Computed values

Crystal & Symmetry & System & Theory & Result \\
\hline
BiRhTiO6 & P312 & at 300 K & r²SCAN & frequency ω at which the normalized cumulative κ_L reaches 50% 61 1/cm; frequency ω at which the normalized cumulative κ_L reaches 90% 156 1/cm \\
rhombohedral Nd2Ir7 & R-3m, rhombohedral & - & r²SCAN & C_abs/V of a small sphere in water (400–700 nm) 11 μm²/μm³; C_abs/V of a small sphere in water (700–1350 nm) 3.4 μm²/μm³ \\
triclinic KAlSn2F8 & P-1, triclinic & - & r²SCAN & E_hull 18 meV/atom; atomization energy per atom 4.51 eV atom⁻¹; density ρ 3.84 g cm⁻³; formation energy with SOC -3.006 eV atom⁻¹ \\
Ta4Nb4HfTiC10 & P2/m & - & LDA & average DOS within approximately ±0.4 eV of the Fermi level 0.311 states/eV per atom \\
monoclinic Zr4GeAs7 & Pm, monoclinic & - & r²SCAN & stiffness coefficient c44 58.5 GPa; stiffness coefficient c55 79.2 GPa; stiffness coefficient c66 98.6 GPa; stiffness coefficient c15 1.6 GPa; stiffness coefficient c25 1.5 GPa; stiffness coefficient c35 -2.2 GPa \\
Co & Fm-3m & (110) surface, ending in half a plane of Co over Co & r²SCAN & Δz of surface Co (positive away from the slab center) -0.20 Å \\
tetragonal Ca12H4Si3O16 & P-4, tetragonal & - & r²SCAN & cell volume per atom 13.0 Å³ per atom \\
orthorhombic KVBrCl5 & Imm2, orthorhombic & - & HSE & cell volume per atom 31.4 Å³ per atom \\